First-principles data

scandium germanide (Sc5Ge4) (Pnma), at 300 K
functional: r2SCAN meta-GGA
remark: metallic, and in good metals electrons carry most of the heat; the lattice part leaves out scattering by electrons, so may be too high
electronic thermal conductivity at 300 K from the Wiedemann–Franz law (PBEsol): 4.6 W/mK
a-axis κph within one 100 nm crystallite: 2.1 W/mK
intragrain lattice thermal conductivity along b for a grain size of 100 nm: 2.0 W/mK
intragranular κ_lat along the c axis (grain size 100 nm): 2.0 W/mK

Sc2AsTe (R3m)
functional: r2SCAN meta-GGA
remark: metallic, and in good metals electrons carry most of the heat
κel at 300 K from the Wiedemann–Franz relation: 18 W/mK
B/G ratio: 1.56
longitudinal wave speed cL: 5.24 km/s
sound velocity vT (shear mode): 3.08 km/s
Debye sound velocity vD: 3.41 km/s
characteristic Debye temperature Θ: 357 K
theoretical minimum κL: 0.78 W/mK

Na-Au-In compound NaAuIn2 (Cmcm)
functional: r2SCAN meta-GGA
remark: metallic, and in good metals electrons carry most of the heat
κel at 300 K from the Wiedemann–Franz relation: 40 W/mK
B/G ratio: 2.30
longitudinal wave speed cL: 3.20 km/s
sound velocity vT (shear mode): 1.68 km/s
Debye sound velocity vD: 1.88 km/s
characteristic Debye temperature Θ: 196 K
theoretical minimum κL: 0.45 W/mK

ScHf5N5 (C2/m)
functional: r2SCAN meta-GGA
remark: metallic, and in good metals electrons carry most of the heat
κel at 300 K from the Wiedemann–Franz relation: 21 W/mK
B/G ratio: 1.68
longitudinal wave speed cL: 5.96 km/s
sound velocity vT (shear mode): 3.43 km/s
Debye sound velocity vD: 3.81 km/s
characteristic Debye temperature Θ: 488 K
theoretical minimum κL: 1.3 W/mK

CaLaPdZn (Amm2)
functional: r2SCAN meta-GGA
remark: metallic, and in good metals electrons carry most of the heat
κel at 300 K from the Wiedemann–Franz relation: 11 W/mK
B/G ratio: 3.53
longitudinal wave speed cL: 3.43 km/s
sound velocity vT (shear mode): 1.56 km/s
Debye sound velocity vD: 1.76 km/s
characteristic Debye temperature Θ: 177 K
theoretical minimum κL: 0.42 W/mK

ZrNiBC (P4/nmm)
functional: r2SCAN meta-GGA
remark: metallic, and in good metals electrons carry most of the heat
κel at 300 K from the Wiedemann–Franz relation: 27 W/mK
B/G ratio: 1.87
longitudinal wave speed cL: 7.60 km/s
sound velocity vT (shear mode): 4.24 km/s
Debye sound velocity vD: 4.72 km/s
characteristic Debye temperature Θ: 639 K
theoretical minimum κL: 1.8 W/mK